## (100)-oriented YTi2Al4 surface (space group I4/mmm), 3.4 Å thick film
HSE06 results
remark: doubtful: it includes the strain energy of another functional's geometry
surface energy: 1.88 J/m²

## YPd4In2Ga (space group R-3m)
r2SCAN results
field gradient Vzz (Ga): -5.52 ×10²¹ V/m²
field gradient's asymmetry (Ga): 0.00
quadrupole coupling size (Ga): 22.8 MHz
highest NQR line (Ga): 11.4 MHz

## tetragonal potassium hexafluoroantimonate(V) (space group P4_2/mcm)
r2SCAN results
formation energy: -2.77 eV per atom

## Sc3ZrRu2 (space group P4/mmm)
r2SCAN results
quadrupole coupling size (Ru): 30.3 MHz
highest NQR line (Ru): 9.08 MHz

## Li3BrCl2 (space group Fdd2)
HSE06 results
computed least direct gap: 6.63 eV
computed band gap with spin-orbit coupling: 6.55 eV

## CaAl2Te4 (space group P4/nbm), missing Te atom, at the allowed chemical potentials that minimize its formation energy
r²SCAN+rVV10 with HSE06 band edges results
formation energy with Fermi level at valence band top (charge +2): 0.53 eV
formation energy with Fermi level at valence band top (charge +1): 1.45 eV
formation energy with Fermi level at valence band top (charge 0): 2.02 eV
formation energy with Fermi level at valence band top (charge -1): 4.08 eV
formation energy with Fermi level at valence band top (charge -2): 6.34 eV

## Mg4SiGeO8 (space group P3m1)
rigid-ion Morse (force field) results
volume: 11.1 Å³ per atom

## Ga6AlPSb6 (space group Imm2), -3% equibiaxial strain in (001), other strain components zero
r²SCAN+rVV10 results
electron effective mass: 0.27 electron masses

## C6H4Br2S (space group P2_1/c)
SG4 results
computed smallest direct gap: 2.725 eV

## LaNi2Si2N (space group I4/mmm)
r2SCAN results
states at the Fermi level per eV per atom of its element (La 5d): 0.58
states at the Fermi level per eV per atom of its element (La 4f): 0.16
states at the Fermi level per eV per atom of its element (Ni 3d): 0.59
states at the Fermi level per eV per atom of its element (Si 3p): 0.29
states at the Fermi level per eV per atom of its element (N 2p): 0.15

## largely disordered Sc on amorphous HfO2 with 7 O/nm² between them
r2SCAN results
remark: a learned potential made the glass
work function of the parted electrode: 3.211 eV

## monoclinic Sr2Ru3O10(10-1)/tetragonal BaTiO3(100) junction
r²SCAN+rVV10 results
shortest distance across: 1.82 Å
interface dipole: -0.651 eV